Formula  Symmetry  Functional  Theoretical band gap [eV]
Tl2O  R-3m, #166  revPBE+D3  0.42